Simulation summary

compound  symmetry  case  theory  remark  result
Pt₅La  P6/mmm, no. 191  neutral vacant Pt site, Wyckoff 2c, x = 1/3, y = 2/3, z = 0, Pt-rich growth  r²SCAN  -  defect formation energy (no ionic relaxation) 1.24 eV; change in net magnetic moment 0.0 μ_B
C₁₄H₁₂InN₅O₈  Aea2, no. 41  neutral vacant N site, 8b site (0.18, 0.04, 0.19), under N-rich conditions  r²SCAN+rVV10  -  defect formation energy (no ionic relaxation) 3.59 eV; change in net magnetic moment 1 μ_B
TaBa₂N₃  C2/c, no. 15  neutral vacant N site, 8f position, fractional coordinates 0.19, 0.34, 0.37, nitrogen-rich environment  r²SCAN  -  defect formation energy (no ionic relaxation) 4.06 eV; change in net magnetic moment 1 μ_B
AlHg₂CuS₄  I-4, no. 82  neutral vacant Cu site, copper-rich environment  r²SCAN  -  defect formation energy (no ionic relaxation) 1.06 eV
CuPt-ordered AlGaAs₂  R3m, no. 160  neutral vacant Al site, aluminum-rich environment  r²SCAN  -  defect formation energy (no ionic relaxation) 4.69 eV
Al₇Ga₄La₃  C2/m, no. 12  neutral vacant Ga site, Wyckoff 4i, x = 0.13, y = 0, z = 0.86, gallium-rich growth  r²SCAN  ends as Al on Ga's site beside a vacancy of Al  defect formation energy (no ionic relaxation) 1.46 eV
Al₅Mg₁₂Ba₂  R-3m, no. 166  neutral vacant Al site, 9d (0.5, 0, 0.5), Al-rich chemical potentials  r²SCAN  -  defect formation energy (no ionic relaxation) 0.88 eV
AlZn₂AgSe₄  I-42m, no. 121  neutral vacant Al site, aluminum-rich environment  r²SCAN  -  defect formation energy (no ionic relaxation) 5.40 eV; change in net magnetic moment 1 μ_B
zinc orthoarsenite  Pbam, no. 55  neutral vacant O site, Wyckoff 8i, x = 0.09, y = 0.9, z = 0.33, oxygen-rich growth  r²SCAN  -  defect formation energy (no ionic relaxation) 4.77 eV; change in net magnetic moment 0.0 μ_B